Computed values

With r2SCAN meta-GGA, we obtain for Ni20 P13 Y6 (P-6) a shear modulus G of 81.5 GPa, a Young's modulus E of 211 GPa, a transverse contraction ratio of 0.29, a D$_{calc}$ of 6.83 g/cm3, a bulk modulus B of 170 GPa and an elastic anisotropy (universal index) of 0.02.

With r2SCAN meta-GGA, we obtain for AgScSeS (R3m) a shear modulus G of 20 GPa and a Young's modulus E of 56 GPa.

With r2SCAN meta-GGA, we obtain for Ca2 La1 Ni2 Pt7 (R-3m) a shear modulus G of 65.6 GPa, a Young's modulus E of 173 GPa, a transverse contraction ratio of 0.32, a D$_{calc}$ of 13.3 g/cm3, a bulk modulus B of 158 GPa and an elastic anisotropy (universal index) of 0.37.

With r²SCAN+rVV10, we obtain for gallium(II) sulfide (P-6m2) a shear modulus G of 22.8 GPa, a Young's modulus E of 56.5 GPa, a transverse contraction ratio of 0.24, a D$_{calc}$ of 3.92 g/cm3, a bulk modulus B of 28.3 GPa and an elastic anisotropy (universal index) of 3.8. As measured, GaS (P63/mmc) has a density of 3.86 g/cm³ (298 K) and a bulk modulus of 37 GPa.

With r²SCAN+rVV10, we obtain for C2 Hf1 Zr3 (R-3m) a shear modulus G of 75.3 GPa and a Young's modulus E of 192 GPa.

With r²SCAN+rVV10, we obtain for C$_{20}$H$_{36}$BrCuN$_{4}$ (I-4m2) a shear modulus G of 4.3 GPa, a Young's modulus E of 11.4 GPa, a transverse contraction ratio of 0.34, a D$_{calc}$ of 1.26 g/cm3, a bulk modulus B of 11.4 GPa and an elastic anisotropy (universal index) of 0.51.

Calculations on Cu2 Pd1 Pt9 (P4/mmm) with r2SCAN meta-GGA yield a shear modulus G of 79.1 GPa, a Young's modulus E of 214 GPa, a transverse contraction ratio of 0.36, a D$_{calc}$ of 18.8 g/cm3, a bulk modulus B of 248 GPa and an elastic anisotropy (universal index) of 0.47.

Calculations on Fe1 Mg1 O12 P3 Ti1 (R3c) with r²SCAN+U yield a shear modulus G of 64.7 GPa, a Young's modulus E of 168 GPa, a transverse contraction ratio of 0.30, a D$_{calc}$ of 3.17 g/cm3, a bulk modulus B of 136 GPa and an elastic anisotropy (universal index) of 0.11.

With r2SCAN meta-GGA, we obtain for copper barium tin sulfide (C2) a shear modulus G of 18.5 GPa, a Young's modulus E of 48.1 GPa, a transverse contraction ratio of 0.30, a D$_{calc}$ of 4.39 g/cm3, a bulk modulus B of 36.3 GPa and an elastic anisotropy (universal index) of 0.81. When BaCu2SnS4 (trigonal, P31) is measured, the density is 4.582 g/cm³ (calculated from X-ray cell).

Calculations on Ga1 Ir1 Ru1 Y2 (Imm2) with r2SCAN meta-GGA yield a shear modulus G of 37.8 GPa, a Young's modulus E of 103 GPa, a transverse contraction ratio of 0.36, a D$_{calc}$ of 8.98 g/cm3, a bulk modulus B of 124 GPa and an elastic anisotropy (universal index) of 0.99.

With r2SCAN meta-GGA, we obtain for potassium gallium hydride (Pnma) a shear modulus G of 7.3 GPa, a Young's modulus E of 18.5 GPa, a transverse contraction ratio of 0.27, a D$_{calc}$ of 2.11 g/cm3, a bulk modulus B of 13.2 GPa and an elastic anisotropy (universal index) of 0.70.

With r2SCAN meta-GGA, we obtain for Cr3 Ga1 Mn2 S8 (R-3m) a shear modulus G of 37.5 GPa, a Young's modulus E of 98.5 GPa, a transverse contraction ratio of 0.31, a D$_{calc}$ of 3.77 g/cm3, a bulk modulus B of 87.6 GPa and an elastic anisotropy (universal index) of 0.42.